First-principles data

Na₂CdF₆ in Fm3̄m, cubic by hybrid DFT (HSE06) (remark: doubtful: a missing or small moment may come from starting with too little spin, or none) → calculated band gap 0.00 eV
amorphous Zn71In29 oxide by r2SCAN+rVV10 (remark: a learned potential made the glass) → harmonic heat capacity (100 K) 0.209 J/(g K), harmonic heat capacity (150 K) 0.297 J/(g K), harmonic heat capacity (200 K) 0.362 J/(g K), harmonic heat capacity (250 K) 0.408 J/(g K), harmonic heat capacity (300 K) 0.441 J/(g K), harmonic heat capacity (400 K) 0.480 J/(g K)
NiAs₂O₆(101̄2) in P3̄1m, trigonal, outermost layer O, subsurface As by r2SCAN+U → moment within spheres of topmost atoms (Ni) 1.69 μB
BaC in I4₁/amd, tetragonal by DFT (r2SCAN) → formation energy -0.06 eV/atom
amorphous Si₀.₅₇Ta₀.₄₃O₂.₂₁₅ by DFT (r2SCAN) (remark: a learned potential made the glass) → calculated gap with tail states 4.018 eV
Cu₂AlSeS₂ in Cc, monoclinic by DFT (r2SCAN) → field gradient Vzz (Al) -0.82 ×10²¹ V/m², field gradient's asymmetry (Al) 0.49, quadrupole coupling size (Al) 2.90 MHz, highest NQR line (Al) 0.834 MHz, field gradient Vzz (Se) -5.53 ×10²¹ V/m², field gradient's asymmetry (Se) 0.17
Tl₂PaU₂Se₆ in C2/m, monoclinic by r2SCAN+rVV10 → electron density of states mass 2.5 m_e, effective density of conduction states at 300 K 9.7e+19 per cm³, distance to the next conduction band of its spin 0.01 eV, distance to the conduction bottom of the other spin 0.41 eV, hole mass 13 m_e, hole density of states mass 15 m_e
Ta₂CoIrGe₂ in Pmc2₁, orthorhombic by DFT-LDA (remark: doubtful: the average over energy may be far from the value at the Fermi level itself, and can even change the other way) → density of states within about 0.4 eV of the Fermi level 0.461 states/eV per atom
Sc3GaO6 in R-3, interstitial Ga by hybrid DFT (HSE06) → transition level above valence band (+3/+1) 3.90 eV, transition level below conduction band (+3/+1) 2.36 eV
Ti₂FeCoPt₂Al₂ in P4̄m2, tetragonal by DFT (r2SCAN) → absorption of a small sphere in water (400 to 700 nm) 9.6 μm²/μm³, absorption of a small sphere in water (700 to 1350 nm) 4.2 μm²/μm³
La₂NiSb₂ in P6₃/mmc, hexagonal by r2SCAN+rVV10 → quadrupole coupling size (Ni) 14.7 MHz, highest NQR line (Ni) 7.33 MHz
hafnia in C2/m, monoclinic by hybrid DFT (HSE06) → calculated smallest direct gap 6.899 eV [expt.: HfO2 (phase not stated): smallest direct gap 5.9 eV]